r2SCAN predicts that calcium chromium germanide (CaCrGe3) (space group P6_3/mmc) has a total solar absorptance of an opaque surface of 47 %, a daylight transmission at 10 nm thickness of 15 %, a spectral width of the hyperbolic regime of 0.00 eV and an avg. Im ε_inter for λ from 800 to 2500 nm of 13. r2SCAN gives AgCuSe (space group C2/m) a total solar absorptance of an opaque surface of 66 %, a daylight transmission at 10 nm thickness of 52 %, a spectral width of the hyperbolic regime of 0.00 eV and an avg. Im ε_inter for λ from 800 to 2500 nm of 5.0. r2SCAN predicts that hafnium rhodium phosphide (HfRhP) (space group Pnma) has a total solar absorptance of an opaque surface of 48 %, a daylight transmission at 10 nm thickness of 19 %, a spectral width of the hyperbolic regime of 0.00 eV and an avg. Im ε_inter for λ from 800 to 2500 nm of 21. r2SCAN predicts that strontium platinum arsenide (SrPtAs) (space group P-6m2) has a total solar absorptance of an opaque surface of 50 %, a spectral width of the hyperbolic regime of 0.62 eV and an avg. Im ε_inter for λ from 800 to 2500 nm of 8.3. r2SCAN predicts that Sc4SnGeC (space group Cmcm) has a total solar absorptance of an opaque surface of 53 %, a daylight transmission at 10 nm thickness of 26 %, a spectral width of the hyperbolic regime of 0.00 eV and an avg. Im ε_inter for λ from 800 to 2500 nm of 19. r2SCAN predicts that YScTeS (space group R3m) has a total solar absorptance of an opaque surface of 53 %, a daylight transmission at 10 nm thickness of 44 %, a spectral width of the hyperbolic regime of 0.00 eV and an avg. Im ε_inter for λ from 800 to 2500 nm of 32. r2SCAN predicts that strontium silicide (Sr3Si5) (space group Fdd2) has a total solar absorptance of an opaque surface of 57 %, a daylight transmission at 10 nm thickness of 34 %, a spectral width of the hyperbolic regime of 0.00 eV and an avg. Im ε_inter for λ from 800 to 2500 nm of 21. r2SCAN gives LaRhS (space group P-6m2) a total solar absorptance of an opaque surface of 56 %, a daylight transmission at 10 nm thickness of 30 %, a spectral width of the hyperbolic regime of 0.00 eV and an avg. Im ε_inter for λ from 800 to 2500 nm of 8.1. r²SCAN+rVV10 predicts that sodium silver hafnium telluride (Na2Ag2HfTe4) (space group C2/m) has a total solar absorptance of an opaque surface of 66 %, a daylight transmission at 10 nm thickness of 39 %, a spectral width of the hyperbolic regime of 0.00 eV and an avg. Im ε_inter for λ from 800 to 2500 nm of 2.4. r²SCAN+rVV10 predicts that barium indium arsenide (BaIn2As2) (space group R-3m) has a total solar absorptance of an opaque surface of 62 %, a daylight transmission at 10 nm thickness of 32 %, a spectral width of the hyperbolic regime of 0.00 eV and an avg. Im ε_inter for λ from 800 to 2500 nm of 1.9. r²SCAN+rVV10 predicts that P (space group Pmna) has a total solar absorptance of an opaque surface of 68 %, a daylight transmission at 10 nm thickness of 51 %, a spectral width of the hyperbolic regime of 0.00 eV and an avg. Im ε_inter for λ from 800 to 2500 nm of 2.1. r²SCAN+rVV10 predicts that Ba2GaGeAs (space group Pmmn) has a total solar absorptance of an opaque surface of 62 %, a daylight transmission at 10 nm thickness of 35 %, a spectral width of the hyperbolic regime of 0.00 eV and an avg. Im ε_inter for λ from 800 to 2500 nm of 13.